Calculated properties

Task: estimate the r²SCAN result for the (111) MnPt7 surface (space group Fm-3m) (MnPt3 termination above 4 Pt).
Answer: work function 5.31 eV

Q: What does r²SCAN give for the (110) surface of Co2TiSi (space group Fm-3m)?
A: The work function is 4.37 eV.

Q: What does GGA-PBEsol give for the (01-18) surface of Ge2Te3 (space group R-3m)?
A: The work function is 4.84 eV.

Task: estimate the r²SCAN result for the (110) tetragonal triuranium silicide surface (4 U termination above U).
Answer: work function 3.48 eV

Task: estimate the r²SCAN result for the (211) LaRu4Sb12 surface (space group Im-3) (Ru (out of LaRu2) termination above Sb).
Answer: work function 4.49 eV

Task: estimate the DFT-LDA result for the (010) YZr2Ga surface (space group Cmcm) (10.3 Å film).
Answer: work function 3.12 eV

Q: What does GGA-PBEsol give for the (10-10) La4AgZn2Al surface (space group R-3m) (6.1 Å film)?
A: The work function is 3.17 eV.

Q: What does r²SCAN give for the (10-11) surface of Zr3TiZn8 (space group R3m) (ending in Zr over 3 Zn, Zr, Zn and Ti)?
A: The work function is 3.90 eV.